When rhombohedral Y8ZnAs3Te4 (space group R-3m) is calculated with r2SCAN+rVV10, the energy above the convex hull is 29 meV atom⁻¹, the energy of cohesion is 5.04 eV per atom, the electronic density of states at the Fermi level N(EF) is 0.22 per eV per atom, the bare linear specific-heat coefficient γb is 8.3 mJ/(mol K²), the ρ_calc is 5.85 g/cm3 and the ΔHf (incl. SOC) is -1.557 eV per atom.

When rhombohedral La5Zr3N8 (space group R-3m) is calculated with DFT (r2SCAN), the energy above the convex hull is 55 meV atom⁻¹, the energy of cohesion is 6.34 eV per atom, the electronic density of states at the Fermi level N(EF) is 0.26 per eV per atom, the bare linear specific-heat coefficient γb is 9.6 mJ/(mol K²) and the ρ_calc is 7.21 g/cm3.

When Ba12Pd5Au (space group C2/m) is calculated with r2SCAN+rVV10, the energy above the convex hull is 5 meV atom⁻¹, the energy of cohesion is 3.36 eV per atom, the electronic density of states at the Fermi level N(EF) is 0.58 per eV per atom, the bare linear specific-heat coefficient γb is 24.8 mJ/(mol K²), the ρ_calc is 4.81 g/cm3 and the ΔHf (incl. SOC) is -0.426 eV per atom.

When tetragonal Pt3Ni2Ag (space group P4/mmm) is calculated with PBEsol+DMFT, the linear specific heat coefficient γ is 41.856 mJ/(mol K²).